Computed values

NbMg₇Pr₂₄ (space group P4/mmm, tetragonal); DFT (r2SCAN); atomic volume 32.3 Å^3/atom
Bi₃O₃S (space group R-3, rhombohedral), n-type carriers; r2SCAN with spin–orbit coupling (remark: The undoped crystal's own electrons and holes change the coefficient by 10 μV/K or more up to 10²¹ per cm³ at 300 K, up to 10²¹ at 600 K and up to 10²¹ at 900 K, and the second set's often at heavier doping and lower temperature too. Those values, of which some even have their sign reversed, hang on the overlap, and on giving electrons and holes the same relaxation time. r2SCAN can close a real gap. HSE06 gives these bands no gap); 600 K Seebeck coefficient when doped to 1e+18 carriers per cubic centimeter 4 uV/K; 600 K Seebeck coefficient when doped to 1e+19 carriers per cubic centimeter 4 uV/K; 600 K Seebeck coefficient when doped to 1e+20 carriers per cubic centimeter 3 uV/K; 600 K Seebeck coefficient when doped to 1e+21 carriers per cubic centimeter -7 uV/K
Ag6Sn5 (space group C2/c); DFT (r2SCAN); electronic DOS at the Fermi energy 0.36 per eV per atom
Zn₉Ni₂Ca (space group P6/mmm, hexagonal); DFT (r2SCAN); principal EFG component Vzz at the Ca site 1.18 ×10²¹ V/m²; EFG asymmetry parameter η at the Ca site 0.00; magnitude of the Ca quadrupole coupling constant 1.17 MHz; highest nuclear quadrupole resonance frequency of calcium 0.250 MHz; principal EFG component Vzz at the Ni site 2.77 ×10²¹ V/m²; EFG asymmetry parameter η at the Ni site 0.00
Ga₅IrSc (space group P4/mmm, tetragonal); MS1; atomic volume 17.0 Å^3/atom
ordered Mg₀.₂₅Hg₀.₇₅S (space group P-43m, cubic), sulfur-site vacancy (V_S); hybrid DFT (HSE06); (2+/0) defect level above the top of the valence band 1.24 eV; (2+/0) defect level below the bottom of the conduction band 0.13 eV
VPaScO₆ (space group C2, monoclinic); DFT (r2SCAN); E_hull 76 meV per atom; cohesive energy Ec 6.97 eV atom⁻¹; density 6.39 g/cc; DFT+SOC formation energy -3.416 eV atom⁻¹
Cu₂ZnSn₀.₅Ge₀.₅S₄ (space group Pmn2₁, orthorhombic), statistically disordered mixed crystal; DFT (r2SCAN); E_f -0.56 eV atom⁻¹
Y3PSbAs (space group Pmmn), 2 + 2 superlattice; PET-OMAD-S (machine-learned potential); Voigt–Reuss–Hill shear modulus 44.87 GPa; modulus of elasticity (Hill average) 111.9 GPa; νH 0.247; longitudinal wave speed cL in a polycrystal 4.915 km s⁻¹; transverse elastic wave velocity in the polycrystal 2.848 km s⁻¹; θD from elastic constants 323.0 K
MnAgSe₂(11-20) surface (space group P-3m1, trigonal), 5.6 Å thick film; CHGNet 0.3.0 (machine-learned potential); surface energy 0.18 J/m²
In₂Na₂GeS₆ (space group Cc, monoclinic); r2SCAN+rVV10; density 3.27 g/cc; energy above the convex hull of competing phases 9 meV per atom; cohesive energy Ec 3.65 eV atom⁻¹ [expt.: density 3.256 g/cm³ (monoclinic, from X-ray cell)]
CaNiIn4 (space group Cmcm); DFT (r2SCAN); interband ε2 at 3 eV 14; interband ε2 at 5 eV 5.4
SnIrEr (space group P-62m, hexagonal); DFT (r2SCAN); partial DOS of Er 5d states at EF per eV and Er atom 0.60; partial DOS of Ir 5d states at EF per eV and Ir atom 0.49; partial DOS of Sn 5s states at EF per eV and Sn atom 0.018; partial DOS of Sn 5p states at EF per eV and Sn atom 0.53
Na3As-type sodium phosphide; r2SCANh; calculated direct band gap 1.38 eV; density 1.80 g/cc [expt.: density 1.74 g/cm³]
KRb₂CsH₄ (space group P4/mmm, tetragonal); PET-OMAD-S (machine-learned potential); bulk elastic modulus 12 GPa
MgGe₂O₅ (space group P-1, triclinic), oxygen-site vacancy (V_O), 2i Wyckoff site with reduced coordinates (0.12, 0.95, 0.25); r2SCAN with HSE06 band edges (remark: further charges may be stable); (2+/0) defect level above the top of the valence band 2.94 eV; (2+/0) defect level below the bottom of the conduction band 1.72 eV; (0/−) defect level above the top of the valence band 4.55 eV; (0/−) defect level below the bottom of the conduction band 0.11 eV
Fe₂MnSi (space group Fm-3m, cubic), +2% biaxial strain parallel to (001), zero out-of-plane strain; DFT-PBEsol; average nearest-neighbor distance 2.423 Å; shortest Mn nearest-neighbour distance 2.423 Å; maximum first-shell bond length around manganese 2.423 Å
bromine trifluoride(130) surface (space group Cmc2₁, orthorhombic); r2SCAN+rVV10; surface energy 0.19 J/m²
Tl₄As₂S₅ (space group Cm, monoclinic); an optimally tuned hybrid (PBE-based, with a spin-orbit correction); calculated lowest direct band gap minus fundamental band gap from the optimally tuned hybrid 0.37 eV
FeTb₆Sb₂ (space group P-62m, hexagonal); r2SCAN+rVV10 (remark: 4f levels left out); density of states at the Fermi level with spin-orbit coupling 0.73 per eV per atom
Zr₄ScN₅(001) surface (space group I4/m, tetragonal); RPBE (remark: on (001), O next to Zr, H to N and Zr); RPBE energy barrier for H₂O dissociation from the molecularly adsorbed state 0.22 eV; RPBE transition-state energy for H₂O dissociation -0.084 eV
MoAlO₃ (space group P2₁/m, monoclinic); r2SCAN+U; atomic volume 11.9 Å^3/atom
C₅H₄N₂O₂ (space group P2₁/m, monoclinic); rVV10 (remark: doubtful); average electron effective mass 2.95 m0
ScHf3Si4 (space group Pm); DFT (r2SCAN); interband ε2 at 0.5 eV 50; interband ε2 at 0.75 eV 40; interband ε2 at 1 eV 34; interband ε2 at 1.25 eV 28; interband ε2 at 1.5 eV 23; interband ε2 at 2 eV 18
Y4RuGe8 (space group Pmm2); DFT (r2SCAN); mean Y Bader volume 15.7 Å^3; mean Ru Bader volume 20.1 Å^3; mean Ge Bader volume 23.4 Å^3
UCuTlTe₃ (space group Cmcm, orthorhombic); r2SCAN+rVV10; μ0M 0.13 T
AgIn2AsTe2 (space group I-4m2); r2SCAN with spin–orbit coupling (remark: The undoped crystal's own electrons and holes change the coefficient by 10 μV/K or more up to 10¹⁹ per cm³ at 300 K, up to 10¹⁹ at 600 K and up to 10²⁰ at 900 K, and the second set's often at heavier doping and lower temperature too. Those values, of which some even have their sign reversed, hang on the gap, and on giving electrons and holes the same relaxation time. r2SCAN usually makes a gap too narrow. HSE06 gives these bands a gap of 0.34 eV); thermoelectric power of the undoped crystal parallel to the a axis at room temperature -87 uV/K; thermoelectric power of the undoped crystal parallel to the a axis at 600 K -69 uV/K; thermoelectric power of the undoped crystal parallel to the a axis at 900 K -56 uV/K; thermopower S (undoped, c direction, 600 K) -92 uV/K; thermopower S (undoped, c direction, 900 K) -99 uV/K
Sc₆Si₂Te₃Se (space group C2/m, monoclinic); DFT (r2SCAN); average interband ε₂ between 800 and 2500 nm 8.1
rubidium tungstate (space group C2/m, monoclinic), chlorine-on-oxygen substitution (Cl_O), 8j, frac. coords. 0.14 0.27 0.08; r2SCAN with HSE06 band edges (remark: further charges may be stable); zero-phonon line for hole capture in charge state 0 4.14 eV; reorganization energy for hole capture by the q = 0 defect 1.49 eV; average phonon energy for hole capture in charge state 0 48 meV; lower bound on the Huang–Rhys factor S for hole capture in charge state 0 31.2; classical hole capture barrier from the configuration coordinate diagram (initial charge 0) 1.17 eV; emission peak energy for radiative hole capture in charge state 0 2.65 eV
Ti2Fe2RhPtGa2 (space group P-4m2); DFT (r2SCAN); principal EFG component Vzz at the Ga site -0.77 ×10²¹ V/m²; EFG asymmetry parameter η at the Ga site 0.80; magnitude of the Ga quadrupole coupling constant 3.19 MHz; highest nuclear quadrupole resonance frequency of gallium 1.76 MHz
TiSe2 (space group Pbcn), -2.4% biaxial strain in the (001) plane; DFT (r2SCAN); maximum first-shell bond length around titanium 2.647 Å; strain along the (001) plane normal 1.358 %
AuTi₂C (space group Cmcm, orthorhombic); DFT (r2SCAN); bulk elastic modulus 177 GPa